Calculations on Ba3YTe4 in Cmmm with r²SCAN+rVV10 yield a shortest Y–Te distance of 3.17 Å and a shortest Ba–Te distance of 3.39 Å.
With r²SCAN, we obtain for BaAuAlGe2 in I4mm a compression modulus of 70 GPa.
With r²SCAN+rVV10, we obtain for Ba2SiPo2S2 in P21/m a distance to the convex hull of 0.0 meV per atom, a cohesion energy of 4.40 eV atom⁻¹, a ρ of 5.75 g/cm3 and a ΔHf (incl. SOC) of -1.449 eV atom⁻¹.
Calculations on MnThTe3 in Cmcm with r²SCAN+rVV10 yield an electron DOS effective mass of 1.4 mₑ, an electron effective density of states (Nc) at room temperature of 4.1e+19 cm⁻³, a separation between the lowest conduction band and the next one of the same spin of 0.38 eV, an effective mass (holes) of 0.34 mₑ, a mdh* of 0.37 mₑ and a hole effective density of states (Nv) at room temperature of 5.7e+18 cm⁻³.